Simulation summary

r²SCAN run on monoclinic La3Si2O8F in No. 15 finished: F_vib including zero-point energy at 50 K = 72 meV/atom, F_vib including zero-point energy at 100 K = 71 meV/atom, F_vib including zero-point energy at 200 K = 60 meV/atom, F_vib including zero-point energy at 298 K = 43 meV/atom, F_vib including zero-point energy at 600 K = -46 meV/atom, F_vib including zero-point energy at 1000 K = -217 meV/atom
r²SCAN+rVV10 run on tetragonal CaLa2Se4 in No. 122 finished: F_vib including zero-point energy at 50 K = 23 meV/atom, F_vib including zero-point energy at 100 K = 18 meV/atom, F_vib including zero-point energy at 200 K = -6 meV/atom, F_vib including zero-point energy at 298 K = -41 meV/atom, F_vib including zero-point energy at 600 K = -193 meV/atom, F_vib including zero-point energy at 1000 K = -455 meV/atom
r²SCAN+rVV10 run on monoclinic RbHf2Br9 in No. 13 finished: F_vib including zero-point energy at 50 K = 18 meV/atom, F_vib including zero-point energy at 100 K = 9 meV/atom, F_vib including zero-point energy at 200 K = -23 meV/atom, F_vib including zero-point energy at 298 K = -67 meV/atom, F_vib including zero-point energy at 600 K = -245 meV/atom, F_vib including zero-point energy at 1000 K = -542 meV/atom
r²SCAN run on LaRhSi in P213 finished: F_vib including zero-point energy at 50 K = 31 meV/atom, F_vib including zero-point energy at 100 K = 26 meV/atom, F_vib including zero-point energy at 200 K = 4 meV/atom, F_vib including zero-point energy at 298 K = -29 meV/atom, F_vib including zero-point energy at 600 K = -171 meV/atom, F_vib including zero-point energy at 1000 K = -419 meV/atom
r²SCAN run on monoclinic K2Na3P3O10 in No. 15 finished: F_vib including zero-point energy at 50 K = 79 meV/atom, F_vib including zero-point energy at 100 K = 77 meV/atom, F_vib including zero-point energy at 200 K = 66 meV/atom, F_vib including zero-point energy at 298 K = 47 meV/atom, F_vib including zero-point energy at 600 K = -43 meV/atom, F_vib including zero-point energy at 1000 K = -215 meV/atom
r²SCAN+rVV10 run on rhombohedral HgInAsSe in No. 160 finished: F_vib including zero-point energy at 50 K = 21 meV/atom, F_vib including zero-point energy at 100 K = 13 meV/atom, F_vib including zero-point energy at 200 K = -17 meV/atom, F_vib including zero-point energy at 298 K = -58 meV/atom, F_vib including zero-point energy at 600 K = -228 meV/atom, F_vib including zero-point energy at 1000 K = -512 meV/atom
r²SCAN+U run on NiP2O7 in P21 finished: F_vib including zero-point energy at 50 K = 99 meV/atom, F_vib including zero-point energy at 100 K = 98 meV/atom, F_vib including zero-point energy at 200 K = 92 meV/atom, F_vib including zero-point energy at 298 K = 81 meV/atom, F_vib including zero-point energy at 600 K = 17 meV/atom, F_vib including zero-point energy at 1000 K = -118 meV/atom
r²SCAN+rVV10 run on rhombohedral RbBiTe2 in No. 166 finished: F_vib including zero-point energy at 50 K = 12 meV/atom, F_vib including zero-point energy at 100 K = 3 meV/atom, F_vib including zero-point energy at 200 K = -33 meV/atom, F_vib including zero-point energy at 298 K = -81 meV/atom, F_vib including zero-point energy at 600 K = -272 meV/atom, F_vib including zero-point energy at 1000 K = -585 meV/atom